Computed values

Formula & Space group & Theory & Result & lab value \\
\hline
Pt2Sr3P4 & C2/m & r²SCAN & E above hull 27 meV atom⁻¹; cohesive energy per atom 4.52 eV atom⁻¹; density of states at the Fermi level 0.39 per eV per atom; unenhanced Sommerfeld coefficient γ 8.37 mJ/(mol K²); ρ_calc 6.65 g/cm^3; DFT+SOC formation energy -1.140 eV atom⁻¹ & - \\
InV2 & I4/mmm & PBEsol+DMFT & γel 6.831 mJ/(mol K²) & - \\
Rh4Ir & I4/m & PBEsol+DMFT & γel 17.070 mJ/(mol K²) & - \\
Ta8Al & I4/mmm & r²SCAN & E above hull 57 meV atom⁻¹; cohesive energy per atom 7.53 eV atom⁻¹; density of states at the Fermi level 0.98 per eV per atom; unenhanced Sommerfeld coefficient γ 20.88 mJ/(mol K²); ρ_calc 15.26 g/cm^3; DFT+SOC formation energy -0.058 eV atom⁻¹ & - \\
Zn4Pt2Pd5 & C2/m & r²SCAN & E above hull 62 meV atom⁻¹; cohesive energy per atom 3.87 eV atom⁻¹; density of states at the Fermi level 0.35 per eV per atom; unenhanced Sommerfeld coefficient γ 9.0 mJ/(mol K²); ρ_calc 12.42 g/cm^3; DFT+SOC formation energy -0.432 eV atom⁻¹ & - \\
TlTeF5 & Pnma & r²SCAN+rVV10 & phonon entropy Sph(50 K) 46.2 J/(mol K); phonon entropy Sph(100 K) 99.4 J/(mol K); phonon entropy Sph(200 K) 179.2 J/(mol K); phonon entropy Sph(298 K) 236.6 J/(mol K); phonon entropy Sph(600 K) 349.3 J/(mol K); phonon entropy Sph(1000 K) 436.8 J/(mol K) & - \\
Cu2LaSb2 & Cmcm & r²SCAN & E above hull 53 meV atom⁻¹; cohesive energy per atom 3.98 eV atom⁻¹; density of states at the Fermi level 0.25 per eV per atom; unenhanced Sommerfeld coefficient γ 3.00 mJ/(mol K²); ρ_calc 7.54 g/cm^3; DFT+SOC formation energy -0.615 eV atom⁻¹ & - \\
α-Sn & Fd-3m & PET-OMAD-S (machine-learned potential) & Cp (300 K) 24.21 J/(mol K); 298.15 K entropy 45.16 J/(mol K) & heat capacity = 6.16 cal/(mol K) (α (grey tin)), standard entropy = 44.14 J/(mol K) (grey, 298 K) \\